Computed values

thortveitite-type Ca2As2O7 (C2/m, No. 12) was studied in r²SCAN, where its shear modulus μ equals 39 GPa and its elastic modulus equals 102 GPa.

Within r²SCAN, intermetallic Ca2Au3 (Immm, No. 71) is found to have a shear modulus μ of 24 GPa and an elastic modulus of 64 GPa.

Y2Rh5P2 (P4/mmm) was studied in r²SCAN, where its shear modulus μ equals 85.0 GPa, its elastic modulus equals 216 GPa, its Poisson coefficient equals 0.27, its crystal density equals 8.68 g/cc, its bulk modulus of elasticity equals 158 GPa and its Ranganathan–Ostoja-Starzewski anisotropy index equals 0.11.

Within r²SCAN, Sr2Au2AsP (P-6m2, No. 187) is found to have a shear modulus μ of 38.7 GPa, an elastic modulus of 97.2 GPa, a Poisson coefficient of 0.26, a crystal density of 7.79 g/cc, a bulk modulus of elasticity of 62.8 GPa and a Ranganathan–Ostoja-Starzewski anisotropy index of 0.40.

Sc3Pt2Zn (P-3m1) was studied in r²SCAN, where its shear modulus μ equals 36.4 GPa, its elastic modulus equals 99.1 GPa, its Poisson coefficient equals 0.36, its crystal density equals 9.10 g/cc, its bulk modulus of elasticity equals 118 GPa and its Ranganathan–Ostoja-Starzewski anisotropy index equals 0.53.

intermetallic RhSn4 (P3_121, No. 152) was studied in r²SCAN, where its shear modulus μ equals 39.8 GPa, its elastic modulus equals 103 GPa, its Poisson coefficient equals 0.29, its crystal density equals 8.23 g/cc, its bulk modulus of elasticity equals 80.4 GPa and its Ranganathan–Ostoja-Starzewski anisotropy index equals 0.37.

Ba2SrY2Cu2PtO10 (C2/m, No. 12) was studied in r²SCAN+U, where its shear modulus μ equals 54 GPa and its elastic modulus equals 140 GPa.

Within r²SCAN, Pd4Pt (R-3m) is found to have a shear modulus μ of 59.0 GPa, an elastic modulus of 161 GPa, a Poisson coefficient of 0.37, a crystal density of 13.7 g/cc, a bulk modulus of elasticity of 200 GPa and a Ranganathan–Ostoja-Starzewski anisotropy index of 0.82.

C12H10Na2O6P2 (C2/c, No. 15) was studied in r²SCAN+rVV10, where its shear modulus μ equals 11.3 GPa, its elastic modulus equals 29.8 GPa, its Poisson coefficient equals 0.32, its crystal density equals 1.86 g/cc, its bulk modulus of elasticity equals 19.3 GPa and its Ranganathan–Ostoja-Starzewski anisotropy index equals 4.8.

Within r²SCAN+rVV10, C17H13FO2 (P-1, No. 2) is found to have a shear modulus μ of 4.7 GPa, an elastic modulus of 12.6 GPa, a Poisson coefficient of 0.34, a crystal density of 1.47 g/cc, a bulk modulus of elasticity of 12.5 GPa and a Ranganathan–Ostoja-Starzewski anisotropy index of 4.8.

Cs2RbGaOS2 (P21/c) was studied in r²SCAN, where its shear modulus μ equals 7 GPa and its elastic modulus equals 18 GPa.

alpha-MnAs (P6_3/mmc, No. 194) was studied in r²SCAN, where its shear modulus μ equals 45 GPa and its elastic modulus equals 111 GPa.

Within r²SCAN, InZr2(PO4)3 (R-3c, No. 167) is found to have a shear modulus μ of 49.7 GPa, an elastic modulus of 132 GPa, a Poisson coefficient of 0.32, a crystal density of 3.60 g/cc, a bulk modulus of elasticity of 125 GPa and a Ranganathan–Ostoja-Starzewski anisotropy index of 0.71.

Within r²SCAN+rVV10, In5Ga2Bi4 (P-1) is found to have a shear modulus μ of 8.7 GPa, an elastic modulus of 24.2 GPa, a Poisson coefficient of 0.38, a crystal density of 8.25 g/cc, a bulk modulus of elasticity of 32.9 GPa and a Ranganathan–Ostoja-Starzewski anisotropy index of 0.94.

Within r²SCAN+U, Tl3MnO4 (thallium manganese oxide) (P6_3, No. 173) is found to have a shear modulus μ of 8 GPa and an elastic modulus of 19 GPa.

Mn2Te3O8 (C2/c) was studied in r²SCAN+U, where its shear modulus μ equals 24.6 GPa, its elastic modulus equals 62.0 GPa, its Poisson coefficient equals 0.26, its crystal density equals 4.99 g/cc, its bulk modulus of elasticity equals 43.5 GPa and its Ranganathan–Ostoja-Starzewski anisotropy index equals 0.53.